Calculated properties

Ca3AsBr3 [Pm-3m, no. 221], (310)-oriented surface, terminated by CaAs (out of CaAsBr) over half a plane of Ca2Br2, CaAs (out of CaAsBr) and Ca2Br2, from the bulk band edges
functional: hybrid DFT (HSE06)
conduction band minimum below the vacuum level: 2.48 eV

CoIn3 [P42/mnm, no. 136]
functional: r2SCAN+SOC
remark: The undoped crystal's own electrons and holes change the coefficient by 10 μV/K or more up to 10²¹ per cm³ at 300 K, up to 10²¹ at 600 K and up to 10²¹ at 900 K, and the second set's often at heavier doping and lower temperature too. Those values, of which some even have their sign reversed, hang on the overlap, and on giving electrons and holes the same relaxation time
a-axis electrical conductivity per relaxation time σ/τ of the undoped material at 300 K: 92 ×10¹⁸ per Ω m s
a-axis electrical conductivity per relaxation time σ/τ of the undoped material at 600 K: 92 ×10¹⁸ per Ω m s
a-axis electrical conductivity per relaxation time σ/τ of the undoped material at 900 K: 95 ×10¹⁸ per Ω m s
σcc/τ at zero doping and T = 300 K: 110 ×10¹⁸ per Ω m s
σcc/τ at zero doping and T = 600 K: 110 ×10¹⁸ per Ω m s
σcc/τ at zero doping and T = 900 K: 120 ×10¹⁸ per Ω m s

Y2Rh4Sn3 [Cmce, no. 64]
functional: DFT (r2SCAN)
resistivity–mean free path product along the worst axis: 29.2 ×10⁻¹⁶ Ω m²

Zn2SiO4 [Pbca, no. 61]
functional: DFT (r2SCAN)
number of electrons in occupied 3d states per Zn atom: 9.9
mean energy of the filled zinc 3d states measured from the valence band edge: -4.08 eV
number of electrons in occupied 3p states per Si atom: 0.9
mean energy of the filled silicon 3p states measured from the valence band edge: -4.29 eV
number of electrons in occupied 2p states per O atom: 5.3
mean energy of the filled oxygen 2p states measured from the valence band edge: -2.81 eV